Crystal & Space group & Functional & Conventional cell volume [Å³] & Number of formula units Z \\
\hline
Fe3Ga2Te2 & C2/m & DFT (r2SCAN) & 278.9 & 2 \\